First-principles data

Tl₃VSe₄ (space group I-43m, no. 217) was studied in LDA, where its unit cell volume equals 434.1 Å³ and its number of formula units Z equals 2.
tetragonal SiS2 (space group I-42d) was studied in MACE-MPA-0 (machine-learned potential), where its unit cell volume (Z = 4) equals 278.6 Å³ and its volume per atom equals 23.21 Å³.
Within SevenNet-0 (machine-learned potential), RbMgAgTe2 (space group I-4m2) is found to have a cell volume of 335.6 Å³ and a number of formula units Z of 2.
YbB₆ (space group Pm-3m, no. 221) was studied in MS2, where its cell volume V (Z = 1) equals 68.60 Å³.
YCoAlGa (space group Cmc2₁, no. 36) was studied in GGA-PBEsol, where its unit cell volume equals 270.6 Å³ and its number of formula units Z equals 4.
NaAlPoTe (space group Ima2, no. 46) was studied in vdW-DF-C09, where its unit-cell volume equals 471.0 Å³ and its number of atoms in the cell equals 16.
ordered In₁.₅Ga₀.₅O₃ (space group R3, no. 146) was studied in MACE-MPA-0+D3(BJ) (machine-learned potential), where its unit cell volume (hexagonal axes, 30 atoms) equals 363.4 Å³ and its volume per atom equals 12.11 Å³.
Y₆BeSe₅ (space group C2/m, no. 12) was studied in r²SCAN, where its unit cell volume equals 575.0 Å³ and its number of formula units Z equals 2.